Calculated properties

Compound	Space group	Case	Theory	Formation energy with Fermi level at valence band top (charge +1) [eV]	Formation energy with Fermi level at valence band top (charge 0) [eV]	Formation energy with Fermi level at valence band top (charge -1) [eV]
AlWO4	C2/m	N on O's site, site 4i at 0.39 0 0.22, in the growth that favours it most	r²SCAN with HSE06 band edges	-0.09	1.25	2.76